DFT results

r2SCAN meta-GGA gives Ta4Mo3 [C2/m] a total magnetic moment of 0.00 μB/formula unit.

r2SCAN meta-GGA predicts that the dysprosium iron silicide DyFe2Si2 [I4/mmm, tetragonal] (remark: 4f moments left out) has a magnetic moment of 5.01 μB/formula unit.

r2SCAN+rVV10 gives RbMnSbSe3 [Cmc21, orthorhombic] a magnetic moment of 0.00 μB/formula unit.

r2SCAN+U gives Cu3Co2GaO6 [P63/mcm] a magnetic moment of 0.00 μB per formula unit.

DFT (PBEsol) gives Fe2CrCSn [P4/mmm] (remark: another spin order may be lower) a net magnetic moment of 2.8 μB per formula unit.

DFT (PBE) predicts that the thallium gallium chloride TlGaCl4 [I41/a, tetragonal] has a total magnetic moment per formula unit of 0.00 μB.

DFT-LDA predicts that Fe6MnPdB4 [Amm2] (remark: another spin order may be lower) has a total spin moment of 11.94 μB/formula unit.

rev-vdW-DF2 gives the magnesium iron tin hydride MgFeSn2H6 [Amm2, orthorhombic] (remark: another spin order may be lower) a total magnetic moment per formula unit of 1.36 μB.

BEEF-vdW predicts that Mn4OSe3 [I-42m, tetragonal] has a total magnetic moment per formula unit of 0.00 μB.

r2SCAN meta-GGA gives Hf3Ni3Sb4 [I-43d] a magnetic moment of 0.00 μB/formula unit.

r2SCAN+rVV10 predicts that Sr3Mg2As2Se2 [R-3m, rhombohedral] has a total magnetic moment of 0.00 μB per formula unit.

r2SCANh predicts that YBCO (Ba2YCu3O7) (remark: in its own antiferromagnetic order) has a net magnetic moment of 0.00 μB per formula unit.